CsReS4 (I41/amd) by GGA-PBE → conventional cell volume (24 atoms) 895.6 Å³, volume per atom 37.32 Å³